Calculated properties

MgBe3Te4 (Pmn21, No. 31) | DFT-HSE06 | unit cell volume (16 atoms): 398.1 Å³
V4MnCo3 (Im-3m, No. 229) | DFT-r2SCAN | unit cell volume: 191.4 Å³ | number of formula units Z: 2